First-principles data

r2SCAN+rVV10 with HSE06 band edges gives an orthorhombic platinum silicide (101)/orthorhombic silver metasilicate (010) stack (remark: this method failed a lab check: a barrier's change between two metals on one substrate) a Schottky barrier height for electrons of 0.53 eV and a Schottky barrier height for holes of 1.49 eV.
PBEsol gives substitutional Mo on the Te site (site 3 of 5) in In7Te10 (space group R32) (1 in every 20 substituted) a computed largest spacing between adjacent energy levels near the Fermi level of 0.259 eV and a computed energy of the lowest unoccupied state relative to the highest occupied state of 0.259 eV.
r2SCAN predicts that Cm2Tl3Pb3 (space group Pmmm) has an occupation n_6p per Tl atom of 1.7, a thallium 6p band centre (filled states only, Fermi level at zero) of -2.88 eV, an occupation n_6s per Pb atom of 1.6, a lead 6s band centre (filled states only, Fermi level at zero) of -8.38 eV, an occupation n_6p per Pb atom of 2.3 and a lead 6p band centre (filled states only, Fermi level at zero) of -2.47 eV.
r2SCAN predicts that the Al 2p core level of TiCr2AlC2 (space group P63/mmc) (reference: aluminium, in space group 225) has a binding energy EB (EF = 0) of 72.20 eV, a core-level ΔEb of -0.50 eV, a core-level shift in the initial-state approximation of -0.71 eV and a final-state contribution to the core-level shift of 0.21 eV.
r2SCAN gives kagome Fe3Sn2 (space group R-3m) a N(EF) including spin-orbit coupling of 0.54 per eV per atom.
r2SCAN predicts that Ca2MgGa3 (space group Cm) has a real part of the dielectric function at 633 nm of 2.7 and an absorptive part ε2 of the complex permittivity for 633 nm light of 31.
r2SCAN predicts that ZnBe3Te4 (space group P-43m) has a BTE-calculated LTC along the a axis at 300 K using r2SCAN of 24.36 W/m·K, a lattice contribution to the thermal conductivity along b at 300 K (Boltzmann transport, r2SCAN meta-GGA) of 24.36 W/m·K, a r2SCAN BTE lattice thermal conductivity along c at 300 K of 24.36 W/m·K, a MFP below which phonons contribute 50% of κ_lat at 300 K (r²SCAN, BTE) of 140.9 nm, a directionally averaged lattice thermal conductivity κl at 300 K for a monoisotopic composition (Peierls–Boltzmann equation, r2SCAN) of 27.52 W/m·K and a Γ_4ph/Γ_total of heat-carrying phonons at 300 K (r2SCAN, BTE) of 7.6 %.
r2SCAN gives Ra3Sr3SO5 (space group Cm) a maximum zone-centre vibrational frequency of the computational cell of 383.7 cm⁻¹ and a RaSrS2–RaSrO2 mixing energy (R-3m endmembers as reference) of 55.04 meV per atom.
r2SCAN gives BaGa2O4 (space group Cmc2_1) a root-mean-square displacement of barium atoms along a at 298 K of 0.086 Å, an rms vibrational amplitude of Ba in the b direction at 298 K of 0.089 Å, a root-mean-square displacement of barium along the c axis at 298 K of 0.099 Å, a root-mean-square displacement of gallium atoms along a at 298 K of 0.082 Å, an rms vibrational amplitude of Ga in the b direction at 298 K of 0.074 Å and a root-mean-square displacement of gallium along the c axis at 298 K of 0.077 Å.
r2SCAN predicts that MgCdSnO4 (space group Imma) has a compression modulus of 142 GPa.
r2SCAN+U predicts that Li2Fe3PtO8 (space group R-3m) has a perceptual lightness L* of 49, a CIELAB a* of 4, a b* value of 1 and a C* value in CIELAB color space of 4.
r2SCAN predicts that YAl2B28 (space group P1) has an average Bader volume of Y of 13.0 Å3, an average Bader volume of Al of 5.3 Å3 and an average Bader volume of B of 8.0 Å3.
r2SCAN+D3 predicts that RuO2 (space group P4_2/mnm) (remark: in its own antiferromagnetic order) has a net spin moment of 0.00 μB per atom.
r2SCAN+rVV10 predicts that UTeCl9 (space group P-1) has an atomic volume of 29.1 A^3/atom.
r2SCAN+rVV10 predicts that Ag2CuSnSe3S (space group Cm) has a single-crystal elastic constant C46 of -0.3 GPa.
r2SCAN+rVV10 shifted to the HSE06 gap predicts that black orthorhombic CsPbI3 has a computed excess of the optical onset over the energy gap of 0.09 eV, a photon energy at which the direct absorption coefficient reaches 10 μm⁻¹ of 2.96 eV, a direct absorption coefficient at 589 nm of 0.00 per μm and a limiting efficiency of a 0.5-micrometre-thick solar cell based on the direct absorption spectrum of 13.9 %.